Simulation summary

r2SCAN+U+rVV10 predicts that NaCrCl4 in C2/c has a mean electron mass of 12.00 electron masses.
r²SCAN predicts that nitrogen diffusing interstitially in diamond-cubic carbon (charge state 0, unpaired electrons: 1) has a migration barrier (in all three dimensions) of 1.92 eV.